First-principles data

crystal; symmetry; case; method; remark; mean density of states in a window of roughly ±0.2 eV centred on EF [states/eV per atom]
NbW4Mo; P3m1; (11-20) surface, 9.0 Å film; HSE; doubtful; 0.500